DFT results

Au3Ga4La2Mg in P-4m2
functional: r2SCAN
theoretical band gap with spin-orbit coupling: 0.00 eV